First-principles data

Ti2GeSi (P21/m)
functional: DFT-PBEsol
net moment: 0.00 μB/formula unit

NiCrF6 (R-3)
functional: r2SCAN+rVV10
total spin moment: 0.00 μB/formula unit